{"formula": "sodium manganese trifluoride", "sg": "Pnma, #62", "xc": "r2SCAN+rVV10", "unit-cell volume [Å³]": 247.2, "number of atoms in the cell": 20, "volume per atom [Å³]": 12.36}
{"formula": "Bi₆S₂Se₃Te₄", "sg": "Cm, #8", "xc": "PET-OMat-S+D3(BJ) (machine-learned potential)", "unit cell volume (Z = 2) [Å³]": 902.1}
{"formula": "HfNbO4", "sg": "P-4m2", "xc": "PBE", "unit cell volume (6 atoms) [Å³]": 65.89}
{"formula": "BaSrNi₄Zn₆", "sg": "Amm2, #38", "xc": "SevenNet-l3i5 (machine-learned potential)", "unit-cell volume [Å³]": 429.2, "number of formula units Z": 2, "volume per atom [Å³]": 17.88}
{"formula": "MnFeCo₆", "sg": "P4/mmm, #123", "xc": "PET-OMat-S (machine-learned potential)", "volume of the conventional unit cell [Å³]": 87.70, "number of atoms in the cell": 8}
{"formula": "MgV₂F₁₂", "sg": "I-42d, #122", "xc": "PBE+U", "unit-cell volume [Å³]": 904.2, "number of atoms in the cell": 60}
{"formula": "AcS2", "sg": "P-1", "xc": "r2SCAN", "cell volume (18 atoms) [Å³]": 464.6}
{"formula": "Cd₅SSe₄", "sg": "R3m, #160", "xc": "PBEsol", "unit cell volume (hexagonal axes) [Å³]": 822.4, "number of formula units Z": 3}
{"formula": "NaLaTiNbO₆", "sg": "F-43m, #216", "xc": "PBEsol", "volume of the unit cell [Å³]": 482.0, "number of formula units Z": 4}
{"formula": "magnesium sulfide", "sg": "Pmmn, #59", "xc": "r2SCAN", "unit cell volume (Z = 6) [Å³]": 292.7}
{"formula": "YGeS", "sg": "P4/nmm, #129", "xc": "PBEsol", "unit cell volume (6 atoms) [Å³]": 121.1}
{"formula": "cobalt monoboride", "sg": "P-6m2, #187", "xc": "HSE06", "unit cell volume (2 atoms) [Å³]": 15.91, "volume per atom [Å³]": 7.956}